triclinic CuSeF (#2) was studied in r2SCAN meta-GGA, where its volume of the unit cell (6 atoms) equals 96.54 Å³.
Within r2SCAN meta-GGA, hexagonal CuThSi (#194) is found to have a unit cell volume (6 atoms) of 121.4 Å³.
tetragonal SnCaTe2 (#123) was studied in DFT (PBEsol), where its volume of the conventional unit cell equals 125.3 Å³ and its number of formula units Z equals 1.
Within r²SCAN+U, InMoO3 (R-3) is found to have a unit cell volume (hexagonal axes) of 374.7 Å³ and a number of formula units Z of 6.
orthorhombic Ti2CaO5 (#59) was studied in HSE06 hybrid DFT, where its cell volume equals 208.2 Å³ and its number of formula units Z equals 2.
Within MACE-MPA-0 (machine-learned potential), hexagonal Bi2Tl2Ca (#194) is found to have a unit-cell volume of 378.8 Å³ and a number of atoms in the cell of 10.
cubic VLiF6 (#225) was studied in DFT (PBEsol), where its cell volume equals 441.3 Å³, its number of atoms in the cell equals 32 and its volume per atom equals 13.79 Å³.
Within PET-OMat-S (machine-learned potential), rhombohedral GeBi2Se2Te2 (#166) is found to have a unit cell volume (hexagonal axes, Z = 3) of 605.6 Å³.